## Ce3ScHf2P6 in C2/m
r2SCAN results
hull distance: 18 meV per atom
cohesive energy: 5.72 eV atom⁻¹
DOS at the Fermi level: 0.70 per eV per atom
unrenormalised electronic heat capacity coefficient: 19.8 mJ/(mol K²)
D_calc: 6.47 g/cm3
formation energy per atom including spin-orbit coupling: -1.632 eV atom⁻¹

## Sc4CoIr in C2/c
r2SCAN results
hull distance: 79 meV per atom
cohesive energy: 5.15 eV atom⁻¹
DOS at the Fermi level: 0.63 per eV per atom
unrenormalised electronic heat capacity coefficient: 8.94 mJ/(mol K²)
D_calc: 6.07 g/cm3
formation energy per atom including spin-orbit coupling: -0.483 eV atom⁻¹

## Sc3TiCo8 in R3m
r2SCAN results
hull distance: 21 meV per atom
cohesive energy: 4.80 eV atom⁻¹
DOS at the Fermi level: 0.97 per eV per atom
unrenormalised electronic heat capacity coefficient: 27.5 mJ/(mol K²)
D_calc: 6.78 g/cm3

## Sc8As3PSe3 in R-3m
r2SCAN results
hull distance: 49 meV per atom
cohesive energy: 5.06 eV atom⁻¹
DOS at the Fermi level: 0.48 per eV per atom
unrenormalised electronic heat capacity coefficient: 17.1 mJ/(mol K²)
D_calc: 4.44 g/cm3

## Nb3P in I-4
r2SCAN results
hull distance: 28 meV per atom
cohesive energy: 6.37 eV atom⁻¹
DOS at the Fermi level: 0.65 per eV per atom
unrenormalised electronic heat capacity coefficient: 6.12 mJ/(mol K²)
D_calc: 7.80 g/cm3
experimental value: Nb3P (P42/n): density 7.875 g/cm³ (X-ray)

## Sc3Ag2Zn9 in Immm
r2SCAN results
hull distance: 34 meV per atom
cohesive energy: 2.49 eV atom⁻¹
DOS at the Fermi level: 0.48 per eV per atom
unrenormalised electronic heat capacity coefficient: 15.8 mJ/(mol K²)
D_calc: 6.73 g/cm3

## Sc2AuAl2 in P4/mbm
r2SCAN results
hull distance: 57 meV per atom
cohesive energy: 4.36 eV atom⁻¹
DOS at the Fermi level: 0.64 per eV per atom
unrenormalised electronic heat capacity coefficient: 7.55 mJ/(mol K²)
D_calc: 5.91 g/cm3
formation energy per atom including spin-orbit coupling: -0.649 eV atom⁻¹

## Sr3Au3Al in C2/m
r2SCAN results
hull distance: 29 meV per atom
cohesive energy: 3.48 eV atom⁻¹
DOS at the Fermi level: 0.61 per eV per atom
unrenormalised electronic heat capacity coefficient: 10.01 mJ/(mol K²)
D_calc: 7.60 g/cm3
formation energy per atom including spin-orbit coupling: -0.745 eV atom⁻¹